Computed values

## SiSe$_2$ (silicon diselenide) (P2$_1$/c), holes
HSE06 with spin–orbit coupling results
highest power factor over relaxation time (300 K): 11 ×10¹⁰ W/(m K² s)
highest power factor over relaxation time (600 K): 14 ×10¹⁰ W/(m K² s)
highest power factor over relaxation time (900 K): 15 ×10¹⁰ W/(m K² s)

## Si (silicon) (C2/m)
DFT (r2SCAN) results
formation energy: 0.08 eV/atom

## Ta$_3$Mn$_8$Mg (P3m1)
DFT (PBEsol) results
density of states within about 0.4 eV of the Fermi level: 1.199 states/eV per atom
spin polarisation near the Fermi level: 1.83 %
largest spin moment on one atom: 0.641 μB

## Mo$_2$PtRh (I4/mmm)
DFT (r2SCAN) results
resistivity times mean free path, ρλ (in the basal plane): 6.617 10⁻¹⁶ Ω m²
resistivity times mean free path, ρλ (along c): 9.638 10⁻¹⁶ Ω m²

## K$_3$SiF$_7$ (P4/mbm)
DFT (r2SCAN) results
field gradient Vzz (Si): 0.28 ×10²¹ V/m²
field gradient's asymmetry (Si): 0.81

## monoclinic Li2ZnSnSTe3 (Cm)
DFT (PBEsol) results
remark: doubtful
hole mass (harmonic mean over directions): 0.581 m_e

## TaZr$_3$Co$_4$ (Pmmm)
DFT (PBEsol) results
density of states within about 0.2 eV of the Fermi level: 1.106 states/eV per atom
spin polarisation near the Fermi level: 8.03 %
largest spin moment on one atom: 0.857 μB
magnetocrystalline anisotropy (positive for an easy axis): 0.015 meV/atom
magnetocrystalline anisotropy per volume (positive for an easy axis): 0.161 MJ/m³
orbital moment of the most magnetic element: 0.023 μB

## K$_2$Na$_2$IrO$_4$ (P2$_1$/c)
DFT (r2SCAN) results
elastic constant (C11): 73.5 GPa
elastic constant (C12): 33.6 GPa
elastic constant (C13): 43.8 GPa
elastic constant (C22): 77.1 GPa
elastic constant (C23): 41.8 GPa
elastic constant (C33): 72.2 GPa

## Li4CaN2 (I41/amd)
DFT (r2SCAN) results
energy above hull: 0.0 meV/atom
cohesive energy: 3.15 eV/atom
density: 1.78 g/cm³

## Co2Ir3Al4 (Pmmm), spins 120° spiral
AM05 results
net magnetic moment: 0.00 μB/atom

## Mg$_2$InGa$_2$ (P4/mbm)
DFT (r2SCAN) results
permittivity at 633 nm (ε1): -31
permittivity at 633 nm (ε2): 17

## Sc$_6$Pt$_5$Zn (Immm)
DFT (r2SCAN) results
absorption of a small sphere in water (400 to 700 nm): 30 μm²/μm³
absorption of a small sphere in water (700 to 1350 nm): 5.5 μm²/μm³

## Hg$_3$STe$_2$(010) slab (Cmc2$_1$), film thickness 11.5 Å
TASK results
surface ionization energy: 5.25 eV

## ZrMoC$_2$(10$\bar{1}$3) slab (P6$_3$/mmc)
DFT (r2SCAN) results
work function: 3.47 eV

## La2Rh3Ir2B4 (Fmmm)
DFT (r2SCAN) results
formation energy: -0.80 eV/atom

## SrGa$_4$O$_7$ (C2/c)
DFT (r2SCAN) results
strongest Raman line: 513 cm-1
strongest Raman line percent of area: 35
strongest Raman line efficiency: 64 ×10⁻⁹ per cm per sr
total Raman efficiency: 180 ×10⁻⁹ per cm per sr
mean electronic permittivity: 3.11

## LiNbO3-type zinc metastannate, +1.2% uniaxial deformation along [1$\bar{1}$00]
WC results
mean electron effective mass: 0.18 m_e

## AcBeGaO$_4$ (I$\bar{4}$)
DFT (r2SCAN) results
mean electron effective mass: 0.41 m_e

## WO$_3$ (tungsten trioxide) (P2$_1$2$_1$2$_1$), (210)-oriented surface
DFT (r2SCAN) results
remark: perhaps lowered by a distortion
surface energy: 0.50 J/m2

## SrPdAg$_2$In (Imm2)
DFT (r2SCAN) results
interband ε2 (3 eV): 6.1
interband ε2 (5 eV): 3.2

## KSrBe$_2$(BO$_3$)$_2$F (P6$_3$/m)
DFT (r2SCAN) results
energy above hull: 4 meV/atom
cohesive energy: 6.07 eV/atom
density: 3.14 g/cm³

## Ti3IrCo2 (P4/mmm)
DFT (PBEsol) results
lowest optical phonon at the zone centre (negative if imaginary): 84.28 cm⁻¹

## Ag$_2$GaAlTe$_4$ (I$\bar{4}$), magnesium incorporated on the gallium sublattice (MgGa)
hybrid DFT (HSE06) results
transition level above valence band (0/-1): 0.05 eV
transition level below conduction band (0/-1): 1.59 eV

## D8₈ Mn$_5$Si$_3$
r2SCAN+rVV10 results
elongation of the equilibrium shape: 1
flatness of the equilibrium shape: 1.17
share of the equilibrium shape on its main form of face: 38 %
mean surface energy of the equilibrium shape: 2.191 J/m²
formation energy of a 5 nm particle: -0.192 eV per atom
sphericity of the equilibrium shape: 0.98

## CoMn$_2$SiO$_4$ (Cm)
r2SCAN+U results
energy above hull: 372 meV/atom
density: 4.43 g/cm³

## trigonal KHgAlF6 (P-31c)
DFT (r2SCAN) results
volume: 16.0 Å³/atom

## LiCu$_2$TaSe$_4$(001) slab (P$\bar{4}$2m)
DFT (r2SCAN) results
surface energy: 0.26 J/m2

## HfZr4Ge4 (P41212)
DFT (r2SCAN) results
states at the Fermi level: 0.60 per eV per atom

## Tm$_6$UO$_{12}$ (R$\bar{3}$), T/K = 300
DFT (r2SCAN) results
cubic forces at classical thermal displacements percent of harmonic: 14
four phonon percent of heat carrying phonons scattering: 14
tunnelling percent of conductivity: 8

## orthorhombic trinickel boride (010)/tetragonal zinc cyanamide (110) junction
r2SCAN+rVV10 results
remark: this method failed a lab check: work of separation
work of separation: 1.61 J/m²

## Ni$_5$O$_6$ (C2/m)
DFT (r2SCAN) results
energy above hull: 44 meV/atom
cohesive energy: 4.77 eV/atom
density: 6.21 g/cm³

## Fddd Sc2Se3(001) on Pnma Ca3AsN(100)
r2SCAN+rVV10 with HSE06 band edges results
valence offset (film less substrate): -0.934 eV
conduction offset (film less substrate): -1.32 eV